DFT results

Ti2Mn3Si in P63/mmc by r²SCAN → incompressibility 107 GPa
Na (sodium) in Im-3m, no. 229 by r²SCAN → incompressibility 8 GPa; vs measured: bulk modulus = 6.8 GPa (bcc, 298 K)
Cd2MgSbBi in Cmc21 by GGA-PBEsol → incompressibility 46 GPa
Bi6 Ca1 La1 in P4/mmm, no. 123 by r2SCAN+rVV10 → incompressibility 55 GPa
In1 S1 Sb1 in C2/m, no. 12 by r2SCAN+rVV10 → incompressibility 20 GPa
C7H5N3O2 in P-1, no. 2 by r2SCAN+rVV10 → incompressibility 15 GPa
Al6 Ba3 La6 O35 Re4 Sr6 in Immm, no. 71 by r²SCAN → incompressibility 169 GPa
Al1 N1 V2 in P63/mmc, no. 194 by GGA-PBEsol → incompressibility 189 GPa
Cu2 Y2 Zn1 in Immm, no. 71 by r²SCAN → incompressibility 79 GPa
Rh7 Si2 Sr3 in R-3m, no. 166 by r²SCAN → incompressibility 117 GPa
HfTiMoZn in P4mm by r²SCAN → incompressibility 134 GPa
Au1 Ca2 Pd1 in Fm-3m, no. 225 by r²SCAN → incompressibility 57 GPa
Heusler TiMnCo2 in Fm-3m, no. 225 by r²SCAN → incompressibility 168 GPa
Ba1 C2 Fe1 O6 in P-1, no. 2 by r2SCAN+U → incompressibility 74 GPa
GaAs (gallium(III) arsenide) by PET-MAD, Reuss's bound at 300 K, on a structure that the potential relaxed and DFT didn't → incompressibility 61 GPa; vs measured: bulk modulus = 74.8 GPa (single crystal, 300 K, from single-crystal elastic constants)
Cu3 Fe3 Zn2 in P4/mmm, no. 123 by r²SCAN → incompressibility 150 GPa